Task: estimate the hybrid DFT (HSE06) result for Al2ZnZr (P4/mmm, tetragonal).
Answer: unit cell volume 67.32 Å³, number of atoms in the cell 4 and volume per atom 16.83 Å³